Computed values

Crystal & Method & Remark & Result \\
\hline
NiGe contact to In$_{2}$AsP(001) & r2SCAN with HSE06 band edges & this method failed a lab check: a barrier's change between two contacts on one III–V crystal; this method failed a lab check: a barrier's change between two nitrides or other such compounds on Si or Ge & barrier height Φ$_{Bp}$ 0.80 eV \\
crystalline Nb$_{3}$HfC$_{4}$ gate electrode on a-Al$_{2}$O$_{3}$, with 4.5 O/nm² at the interface & r2SCAN with HSE06 band edges & a learned potential made the glass; doubtful & barrier height Φ$_{Bp}$ 4.096 eV \\
film of a-LaNbO$_{4}$ on 4H-SiC & r2SCAN with hybrid band edges & a learned potential made the glass & ΔE$_{v}$ (barrier for holes) 2.347 eV \\
film of a-B$_{0.5}$Si$_{0.5}$O$_{0.39}$N$_{0.91}$ on GaN & r2SCAN with hybrid band edges & a learned potential made the glass & ΔE$_{v}$ (barrier for holes) -0.214 eV \\